Calculated properties

r2SCAN meta-GGA run on BaSrZnAs2 (space group Cmc21) finished: powder d_eff = 12.2 pm/V, maximum SHG coefficient d for parallel pump and harmonic polarizations = 21.4 pm/V, Miller's delta = 0.020 pm/V
r2SCAN meta-GGA run on LaCoSeO₆ (space group P312) finished: powder d_eff = 2.35 pm/V, maximum SHG coefficient d for parallel pump and harmonic polarizations = 3.40 pm/V, Miller's delta = 0.045 pm/V
r2SCAN meta-GGA run on MgTiRhAl (space group F4̄3m) finished: powder d_eff = 45.7 pm/V, maximum SHG coefficient d for parallel pump and harmonic polarizations = 62.4 pm/V, RI = 4.641, Miller's delta = 0.005 pm/V
r2SCAN meta-GGA run on AgAlSiTe₄ (space group I4̄) finished: powder d_eff = 67.5 pm/V, maximum SHG coefficient d for parallel pump and harmonic polarizations = 92.3 pm/V, Miller's delta = 0.149 pm/V
r2SCAN meta-GGA run on ZrTiS₆ (space group Pm) finished: powder d_eff = 16.1 pm/V, maximum SHG coefficient d for parallel pump and harmonic polarizations = 20.2 pm/V, Miller's delta = 0.043 pm/V
r2SCAN meta-GGA run on SrGeOS2 (space group P212121) finished: powder d_eff = 0.66 pm/V, maximum SHG coefficient d for parallel pump and harmonic polarizations = 0.90 pm/V, Miller's delta = 0.027 pm/V
r2SCAN meta-GGA run on SrAu₂GeSe₄ (space group I222) finished: powder d_eff = 24.2 pm/V, maximum SHG coefficient d for parallel pump and harmonic polarizations = 33.1 pm/V, Miller's delta = 0.088 pm/V
r2SCAN meta-GGA run on MgInGaSe₄ (space group I4̄) finished: powder d_eff = 24.5 pm/V, maximum SHG coefficient d for parallel pump and harmonic polarizations = 33.5 pm/V, Miller's delta = 0.188 pm/V
r2SCAN meta-GGA run on LaBiO₂S (space group P3m1) finished: powder d_eff = 20.1 pm/V, maximum SHG coefficient d for parallel pump and harmonic polarizations = 29.3 pm/V, Miller's delta = 0.115 pm/V
r2SCAN meta-GGA run on Li₂CaHfF₈ (space group I4̄) finished: powder d_eff = 0.15 pm/V, maximum SHG coefficient d for parallel pump and harmonic polarizations = 0.20 pm/V, Miller's delta = 0.077 pm/V
r2SCAN meta-GGA run on MoP₂O₈ (space group P2₁2₁2) finished: powder d_eff = 0.75 pm/V, maximum SHG coefficient d for parallel pump and harmonic polarizations = 1.03 pm/V, Miller's delta = 0.099 pm/V
r2SCAN meta-GGA run on boron thiophosphate (BPS₄) (space group I222) finished: powder d_eff = 3.84 pm/V, maximum SHG coefficient d for parallel pump and harmonic polarizations = 5.25 pm/V, Miller's delta = 0.098 pm/V
r2SCAN meta-GGA run on MgHgSe₂ (space group Pmn2₁) finished: powder d_eff = 23.7 pm/V, maximum SHG coefficient d for parallel pump and harmonic polarizations = 46.2 pm/V, Miller's delta = 0.129 pm/V
r2SCAN meta-GGA run on MgCdTe₂ (space group P4̄m2) finished: powder d_eff = 23.7 pm/V, maximum SHG coefficient d for parallel pump and harmonic polarizations = 32.4 pm/V, Miller's delta = 0.185 pm/V
r2SCAN meta-GGA run on InPSe₃S (space group P1) finished: powder d_eff = 48.6 pm/V, maximum SHG coefficient d for parallel pump and harmonic polarizations = 84.0 pm/V, Miller's delta = 0.324 pm/V
r2SCAN meta-GGA run on GaAlTeO₆ (space group P4₂nm) finished: powder d_eff = 0.35 pm/V, maximum SHG coefficient d for parallel pump and harmonic polarizations = 0.58 pm/V, Miller's delta = 0.016 pm/V
r2SCAN meta-GGA run on InAl₂P₃ (space group Cc) finished: powder d_eff = 23.8 pm/V, maximum SHG coefficient d for parallel pump and harmonic polarizations = 32.8 pm/V, Miller's delta = 0.069 pm/V
r2SCAN meta-GGA run on Ag₅AuF₄ (space group Cm) finished: powder d_eff = 7.10 pm/V, maximum SHG coefficient d for parallel pump and harmonic polarizations = 12.9 pm/V, Miller's delta = 0.059 pm/V
r2SCAN meta-GGA run on BaBiO₂(NO₃) (space group Cm) finished: powder d_eff = 2.88 pm/V, maximum SHG coefficient d for parallel pump and harmonic polarizations = 4.50 pm/V, Miller's delta = 0.213 pm/V
r2SCAN meta-GGA run on germanous oxide (GeO) (space group P2₁2₁2₁) finished: powder d_eff = 1.30 pm/V, maximum SHG coefficient d for parallel pump and harmonic polarizations = 1.78 pm/V, Miller's delta = 0.008 pm/V
r2SCAN meta-GGA run on Cd₄TeSe₃ (space group P4̄3m) finished: powder d_eff = 35.1 pm/V, maximum SHG coefficient d for parallel pump and harmonic polarizations = 48.0 pm/V, RI = 2.62, Miller's delta = 0.174 pm/V
r2SCAN meta-GGA run on Mg₃Ga₂Se₆ (space group R3) finished: powder d_eff = 12.0 pm/V, maximum SHG coefficient d for parallel pump and harmonic polarizations = 16.1 pm/V, Miller's delta = 0.158 pm/V
r2SCAN meta-GGA run on AgB₄O₆F (space group C2) finished: powder d_eff = 0.90 pm/V, maximum SHG coefficient d for parallel pump and harmonic polarizations = 1.34 pm/V, Miller's delta = 0.263 pm/V
r2SCAN meta-GGA run on AgCu₂TaS₄ (space group P4̄2m) finished: powder d_eff = 3.50 pm/V, maximum SHG coefficient d for parallel pump and harmonic polarizations = 4.78 pm/V, Miller's delta = 0.044 pm/V
r2SCAN meta-GGA run on BaAlGeH (space group P3m1) finished: powder d_eff = 144 pm/V, maximum SHG coefficient d for parallel pump and harmonic polarizations = 277 pm/V, Miller's delta = 0.099 pm/V